First-principles data

Q: What does DFT (r2SCAN) give for electron self-trapping in orthorhombic CoGeTe [Pbca] (remark: no self-trapped carrier was found)?
A: The polaron binding energy is 0.00 eV.

Task: estimate the r2SCAN+U result for LiLa2MoO6 [P21/c].
Answer: average vibrational frequency of the lithium atoms 320 1/cm, average vibrational frequency of the lanthanum atoms 124 1/cm, average vibrational frequency of the molybdenum atoms 254 1/cm and average vibrational frequency of the oxygen atoms 384 1/cm